Computed values

CoGeRuO6 (P-31c, #163); r2SCAN+U; average vibrational frequency of the cobalt atoms 191 1/cm; average vibrational frequency of the germanium atoms 245 1/cm; average vibrational frequency of the ruthenium atoms 261 1/cm; average vibrational frequency of the oxygen atoms 464 1/cm
MnBaO2Se (Cmcm, #63); DFT-r2SCAN; centroid of the phonon DOS 270 1/cm; Debye temperature from the first moment of the phonon density of states 517 K; maximum phonon gap 57 1/cm; zero-point vibrational energy (ZPVE) 50.2 meV atom⁻¹; isochoric specific heat capacity (298 K) 0.344 J g⁻¹ K⁻¹
4M-YSeF; DFT-r2SCAN; average vibrational frequency of the yttrium atoms 156 1/cm; average vibrational frequency of the selenium atoms 138 1/cm; average vibrational frequency of the fluorine atoms 278 1/cm
PtSr2N2 (I4/mmm, #139); DFT-r2SCAN; average vibrational frequency of the strontium atoms 131 1/cm; average vibrational frequency of the platinum atoms 110 1/cm; average vibrational frequency of the nitrogen atoms 411 1/cm
InCu2Ho2 (P4/mbm, #127); DFT-r2SCAN; average vibrational frequency of the holmium atoms 92 1/cm; average vibrational frequency of the copper atoms 133 1/cm; average vibrational frequency of the indium atoms 95 1/cm
GaCuSeS (Cc, #9); DFT-r2SCAN; average vibrational frequency of the copper atoms 119 1/cm; average vibrational frequency of the gallium atoms 177 1/cm; average vibrational frequency of the selenium atoms 167 1/cm; average vibrational frequency of the sulfur atoms 280 1/cm
SrO3 (Aea2); DFT-r2SCAN; average vibrational frequency of the strontium atoms 136 1/cm; average vibrational frequency of the oxygen atoms 394 1/cm
Ga2ZnGeN4 (I-42m, #121); DFT-r2SCAN; average vibrational frequency of the zinc atoms 192 1/cm; average vibrational frequency of the gallium atoms 240 1/cm; average vibrational frequency of the germanium atoms 284 1/cm; average vibrational frequency of the nitrogen atoms 600 1/cm
CuInGeSe4 (I-4); r2SCAN+rVV10; average vibrational frequency of the copper atoms 122 1/cm; average vibrational frequency of the indium atoms 124 1/cm; average vibrational frequency of the germanium atoms 197 1/cm; average vibrational frequency of the selenium atoms 150 1/cm
VP2O7 (Fdd2, #43); r2SCAN+U; average vibrational frequency of the vanadium atoms 342 1/cm; average vibrational frequency of the phosphorus atoms 651 1/cm; average vibrational frequency of the oxygen atoms 527 1/cm
Mg3RuO6 (R-3); DFT-r2SCAN; centroid of the phonon DOS 369 1/cm; Debye temperature from the first moment of the phonon density of states 708 K; maximum phonon gap 62 1/cm; zero-point vibrational energy (ZPVE) 68.7 meV atom⁻¹; isochoric specific heat capacity (298 K) 0.701 J g⁻¹ K⁻¹
Ni2BaS4 (P2_1/m, #11); DFT-r2SCAN; average vibrational frequency of the barium atoms 82 1/cm; average vibrational frequency of the nickel atoms 211 1/cm; average vibrational frequency of the sulfur atoms 271 1/cm